Crystal, Symmetry, Case, Method, Remark, Result
ordered CdTe0.25Se0.75, Pmm2, -, r2SCAN+rVV10, -, largest phonon frequency in the Brillouin zone 201 cm⁻¹; frequency of the highest longitudinal optical (LO) mode at the Γ point 201 cm⁻¹; phonon band centre 118 cm⁻¹; Debye temp. (from avg. phonon frequency) 226 K; widest gap in the phonon density of states 0 cm⁻¹; zero-point energy 21.9 meV/atom
VSi2C3, Cmc2_1, Cmc21 atomic arrangement with 56% mixed pairs, optB86b-vdW, doubtful: it includes the strain energy of another functional's geometry, E_f 0.04 eV atom⁻¹
B1 SrS, -, nitrogen substitutional on sulfur (NS), r2SCAN+rVV10 with HSE06 band edges, -, no. of unpaired electrons for defect charge +2 1; no. of unpaired electrons for defect charge +1 2; no. of unpaired electrons for defect charge 0 1; no. of unpaired electrons for defect charge -1 0.00
Ca2CoIr3Ga4, P-4m2, -, DFT-r2SCAN, -, Ga 4p PDOS per atom integrated over occupied states 2.3; band center ε_4p − EF of occupied Ga states -3.32 eV
double perovskite NaLa2IrO6, -, calculated at 300 K, DFT-r2SCAN, -, ω at 50% κph accumulation 48 cm⁻¹; ω at 90% κph accumulation 123 cm⁻¹
NaTaOCl4, C2/m, -, optB88-vdW, -, shear modulus (VRH average) 17.78 GPa; polycrystalline Young's modulus (Hill) 45.51 GPa; Poisson's ratio (Hill) 0.280
Au2SeBr6, C2/c, -, r2SCAN+rVV10, -, atomic volume 29.8 Å3/atom
Pd5Au6Zn, Immm, -, DFT-r2SCAN, -, ρλ figure of merit along the worst transport axis 15.8 ×10⁻¹⁶ Ω m²
ordered Rb0.5Na0.5In2, P6/mmm, -, DFT-r2SCAN, -, Fermi-level DOS projected onto In 5s orbitals (per eV per In atom) 0.021; Fermi-level DOS projected onto In 5p orbitals (per eV per In atom) 0.41
yttrium rhodium silicide YRh2Si, Cmcm, -, DFT-r2SCAN, -, unscreened plasma energy of the conduction electrons 3.56 eV; minimum unscreened plasma energy over polarizations 2.95 eV; lowest bulk plasmon energy 13.86 eV; −ε′/ε″ (633 nm) 0.07; solar absorptance αs (opaque) 42 %; visible light transmittance of a 10 nm film 22 %
lithium rhodium sulfide LiRhS2, P-3m1, -, DFT-r2SCAN, -, conduction-band effective mass parallel to the ab plane 0.55 m₀; electron effective mass along the c axis 0.88 m₀
MgV3Si2O8, R-3m, -, DFT-r2SCAN, -, atomic volume 9.8 Å3/atom
BaAg2SiSe2S2, C2, -, r2SCAN+rVV10 and r2SCAN, -, elastic stiffness C44 20.9 GPa; elastic stiffness C55 16.1 GPa; elastic stiffness C66 13.4 GPa; elastic stiffness C15 -12.7 GPa; elastic stiffness C25 -4.3 GPa; elastic stiffness C35 -10.4 GPa
sodium copper uranium telluride Na2Cu2UTe4, C2/m, -, r2SCAN+rVV10, -, magnitude of the spin contribution to the uranium magnetic moment in the presence of SOC 2.06 μB
SrNbO2N, P4_2/mcm, -, DFT-r2SCAN, -, electron band mass 0.40 m₀
Y5ScMg6, Cmmm, -, DFT-r2SCAN, -, μ_Sc 0.24 μB